Calculated properties

Task: estimate the HSE06 result for ScAl2F9 [P-3m1].
Answer: computed direct band gap 9.35 eV and computed band gap with SOC 9.31 eV

Q: What does r2SCAN give for tetragonal CrAm3N5 [No. 140]?
A: The DOS at EF with SOC is 0.52 per eV per atom.

Task: estimate the r2SCAN result for tetragonal MgZrAl2 [No. 123].
Answer: net spin moment 0.0 Bohr magnetons per atom

Task: estimate the HSE06 result for the (100) surface plane of tetragonal Sr2CaBN3 [No. 123] (terminated by half a layer of Sr2N over CaBN2, from the bulk band edges) (remark: The ionisation energy lies outside the usual range, so it may be wrong).
Answer: surface electron affinity -0.1 eV

Task: estimate the r2SCAN result for orthorhombic Sc5ZrAl6 [No. 71].
Answer: elastic tensor component C44 92.7 GPa, elastic tensor component C55 9.9 GPa and elastic tensor component C66 91.4 GPa

Task: estimate the r2SCAN with HSE06 band edges result for Si_Mg in Na2MgSi5O12 pyroxene (in the growth environment that most promotes this defect) (remark: further charges may be stable).
Answer: energy of formation for net charge +2 with the electron chemical potential at the VBM -4.97 eV and energy of formation for net charge 0 with the electron chemical potential at the VBM 4.17 eV

Q: What does r2SCAN give for ScHfN2 [C2/m]?
A: The shear modulus is 187 GPa and the E-modulus is 449 GPa.

Task: estimate the r2SCAN+rVV10 result for triclinic C10H12N4O2SZn [No. 2].
Answer: E_above_hull 199 meV atom⁻¹, E_coh 4.72 eV atom⁻¹ and density 1.84 g/cm^3